First-principles data

Ba4PtZn3 in Pmm2 by r2SCAN, harmonic → max. phonon freq. (r2SCAN) 150 cm⁻¹, r2SCAN minimum phonon frequency ω_min over cell-doubling modes (< 0 if imaginary) 15 cm⁻¹, ω_upper/ω_lower of the lowest phonon gap (r2SCAN, 1 if none) 1, square root of the one-axis MSD of zinc atoms at 0 K calculated with the r²SCAN functional 0.0558 Å, centroid of the Zn-projected phonon DOS calculated with r2SCAN 101 cm⁻¹, ⟨F⟩_Zn (r²SCAN) 43 N/m